Calculated properties

AgPt(PO$_4$)$_2$ (space group P$\bar{1}$) by r2SCAN → unit cell volume 157.3 Å³, number of formula units Z 1
Sc$_2$Pd$_3$Sn$_2$ (space group R3m) by r2SCAN → unit cell volume (hexagonal axes, Z = 3) 402.9 Å³
Sc$_2$Ni$_3$IrSi$_4$ (space group P4mm) by r2SCAN → unit cell volume (10 atoms) 142.3 Å³
HfMoRu (space group P4mm) by r2SCAN → unit cell volume (12 atoms) 197.5 Å³, volume per atom 16.46 Å³
TlRuF$_6$ (space group R$\bar{3}$m) by r2SCAN → unit cell volume (hexagonal axes) 386.2 Å³, number of formula units Z 3
KVWO$_6$ (space group Cm) by r2SCAN+rVV10 → unit cell volume 256.1 Å³, number of atoms in the cell 18
MoPdZn$_2$ (space group P4/mmm) by r2SCAN+SOC → unit cell volume 57.11 Å³, number of formula units Z 1
Zn$_3$Al$_5$ (space group R$\bar{3}$m) by MACE-MPA-0 (machine-learned potential) → unit cell volume (hexagonal axes) 386.7 Å³, number of formula units Z 3
Ga3Al2As4Sb (space group Cm) by GFN1-xTB (tight binding) → unit cell volume (20 atoms) 477.4 Å³
TiO2 (space group P42/nmc) by PET-OMat-S (machine-learned potential) → unit cell volume (6 atoms) 61.01 Å³, volume per atom 10.17 Å³
Y$_3$Sc$_3$In$_2$N$_8$ (space group P2/m) by r2SCAN → unit cell volume (16 atoms) 207.7 Å³
BaLaAuS3 (space group Cmcm) by r2SCAN+rVV10 → unit cell volume 613.7 Å³, number of atoms in the cell 24
CsIrS2 (space group P6_3/mmc) by BEEF-vdW → unit cell volume 184.5 Å³, number of atoms in the cell 8
LuAlF$_6$ (space group P312) by r2SCAN → unit cell volume 100.3 Å³, number of atoms in the cell 8, volume per atom 12.54 Å³
BaMoS4 (space group I41/a) by PET-OMAD-S (machine-learned potential) → unit cell volume 649.5 Å³, number of formula units Z 4
BaAu$_2$Bi$_2$ (space group P2$_1$/m) by PBE → unit cell volume 296.8 Å³, number of formula units Z 2
RbPbCl3 (space group Pnma) by r2SCAN+rVV10 → unit cell volume 648.6 Å³, number of atoms in the cell 20
K$_4$InI$_5$ (space group I4/m) by PET-MAD-S 1.6+D3(BJ) (machine-learned potential) → unit cell volume 849.1 Å³, number of formula units Z 2
HfSTe (space group R$\bar{3}$m) by r2SCAN+rVV10 → unit cell volume (hexagonal axes) 481.2 Å³, number of formula units Z 6
MoReSe$_4$ (space group P$\bar{6}$m2) by rVV10 → unit cell volume 128.8 Å³, number of atoms in the cell 6
MgTiBr$_4$ (space group R$\bar{3}$m) by r2SCAN+rVV10 → unit cell volume (hexagonal axes) 473.2 Å³, number of atoms in the cell 18, volume per atom 26.29 Å³
Co$_2$Cu$_7$Sn$_3$ (space group P3m1) by PBEsol → unit cell volume 160.8 Å³, number of atoms in the cell 12
TaPt$_3$ (space group P2$_1$/m) by PET-OMATPES (a learned potential that was trained on r2SCAN), at its own relaxed structure and not DFT's → unit cell volume 250.4 Å³, number of formula units Z 4
B2 CoFe (space group Pm$\bar{3}$m) by PBE → unit cell volume (2 atoms) 22.97 Å³, volume per atom 11.48 Å³
Y2Cu2O5 (space group Pmmn) by r2SCAN+U → unit cell volume (18 atoms) 249.7 Å³
C$_4$Cl$_4$S$_3$ (space group P$\bar{1}$) by HSE06+D3(BJ) → unit cell volume 458.5 Å³, number of atoms in the cell 22
KSr$_2$Ca$_3$ (space group P4/mmm) by PBEsol (remark: doubtful) → unit cell volume (Z = 1) 288.8 Å³
SrLaO$_4$ (space group Cm) by PBEsol → unit cell volume (Z = 2) 189.0 Å³, volume per atom 15.75 Å³
Gd$_3$Pd$_4$ (space group R$\bar{3}$) by r2SCAN → unit cell volume (hexagonal axes, Z = 6) 884.5 Å³
tetragonal WSi$_2$ by PBEsol → unit cell volume 80.16 Å³, number of formula units Z 2, volume per atom 13.36 Å³
Ag$_2$CuSn (space group Fm$\bar{3}$m) by PBEsol → unit cell volume (Z = 4) 271.8 Å³, volume per atom 16.99 Å³
Zr$_3$MnO (space group Pm$\bar{3}$m) by PBEsol → unit cell volume 84.12 Å³, number of formula units Z 1